r2SCAN + spin-orbit coupling gives Y2CoCu [P21/m] an orbital moments (spins along b, Co) of 0.063 μB and an orbital moments (spins along b, Cu) of 0.002 μB.